crystal & symmetry & theory & magnetization M [μ_B/atom] \\
\hline
SnIn$_{4}$ & P$\bar{4}$2$_{1}$c, #114 & r2SCAN+rVV10 & 0.0 \\